As2TeSe2 (R-3m, #166) / r²SCAN+rVV10 shifted to the HSE06 gap / calculated absorption onset energy minus bandgap 0.06 eV / lowest photon energy with direct absorption coefficient α_dir ≥ 10 μm⁻¹ 1.06 eV / absorption coefficient at 589 nm from direct transitions 100 per μm / maximum theoretical PV efficiency for a 0.5-micrometer-thick absorber (direct absorption only) 17.9 %